Ca2Bi2O7 (Imma, #74) by DFT (r2SCAN) => shear modulus μ 69 GPa, Young's modulus 174 GPa